DFT results

crystal  space group  theory  volume of the conventional unit cell (Z = 2) [Å³]  volume per atom [Å³]
V3Mo3C5  Cm, No. 8  r²SCAN  230.8  10.49